Calculated properties

## BaNi3As2 (P6/mmm)
DFT (r2SCAN) results
calculated density: 7.51 g cm⁻³
decomposition energy ΔE$_d$ (compound minus competing phases): 271 meV/atom
E$_{coh}$: 3.99 eV per atom
N(E$_F$): 0.81 per eV per atom

## Ca12La (I4/m)
DFT-PBE results
calculated density: 1.89 g cm⁻³
decomposition energy ΔE$_d$ (compound minus competing phases): 31 meV/atom
E$_{coh}$: 2.06 eV per atom
N(E$_F$): 1.62 per eV per atom

## NbAgS$_2$ (No. 194)
r2SCAN+rVV10 results
calculated density: 5.83 g cm⁻³
E$_{coh}$: 4.97 eV per atom
N(E$_F$): 0.097 per eV per atom

## RhSbSe (No. 198)
DFT-PBE results
calculated density: 8.24 g cm⁻³
decomposition energy ΔE$_d$ (compound minus competing phases): -104 meV/atom
E$_{coh}$: 4.23 eV per atom
observed: density = 8.56 g/cm³ (pyrite type, 298 K, ordered, X-ray density)

## AlGeSe (R-3m)
optB86b-vdW results
calculated density: 4.03 g cm⁻³
decomposition energy ΔE$_d$ (compound minus competing phases): 12 meV/atom

## YLiSe$_2$ (No. 166)
DFT (r2SCAN) results
calculated density: 4.54 g cm⁻³
decomposition energy ΔE$_d$ (compound minus competing phases): -51 meV/atom
E$_{coh}$: 4.65 eV per atom

## RhMnO$_3$ (No. 148)
r2SCAN+rVV10 results
calculated density: 6.63 g cm⁻³
E$_{coh}$: 5.05 eV per atom
N(E$_F$): 0.338 per eV per atom

## Pt$_2$ScB$_2$C (No. 139)
DFT (r2SCAN) results
calculated density: 10.48 g cm⁻³
E$_{coh}$: 6.43 eV per atom
N(E$_F$): 0.43 per eV per atom

## KPdF3 (R-3c)
DFT (r2SCAN) results
calculated density: 4.41 g cm⁻³
decomposition energy ΔE$_d$ (compound minus competing phases): -25 meV/atom
E$_{coh}$: 3.64 eV per atom
observed: KPdF3 (orthorhombic, GdFeO3 type, Pnma): density = 4.4 g/cm³ (calculated from X-ray cell)

## RbKTe (P4/nmm)
DFT-PBE results
calculated density: 3.06 g cm⁻³
decomposition energy ΔE$_d$ (compound minus competing phases): 26 meV/atom
E$_{coh}$: 2.35 eV per atom

## L12 Ir$_3$Ti (No. 221)
DFT (r2SCAN) results
calculated density: 18.16 g cm⁻³
E$_{coh}$: 7.30 eV per atom
N(E$_F$): 0.67 per eV per atom

## Sn$_2$AgSbSe$_4$ (No. 166)
HSEsol results
calculated density: 6.56 g cm⁻³

## GaYK$_2$Te$_4$ (No. 2)
DFT (r2SCAN) results
calculated density: 4.27 g cm⁻³
decomposition energy ΔE$_d$ (compound minus competing phases): 71 meV/atom
E$_{coh}$: 3.41 eV per atom

## Ag$_3$Y$_3$Sb$_4$ (No. 220)
DFT (r2SCAN) results
calculated density: 7.31 g cm⁻³
decomposition energy ΔE$_d$ (compound minus competing phases): 125 meV/atom
E$_{coh}$: 3.83 eV per atom

## Ta2MoB6 (P6/mmm)
DFT (r2SCAN) results
calculated density: 10.70 g cm⁻³
N(E$_F$): 0.32 per eV per atom

## La$_2$NaSi$_2$Te$_2$ (No. 166)
DFT (r2SCAN) results
calculated density: 5.10 g cm⁻³
decomposition energy ΔE$_d$ (compound minus competing phases): 73 meV/atom
E$_{coh}$: 4.44 eV per atom
N(E$_F$): 0.26 per eV per atom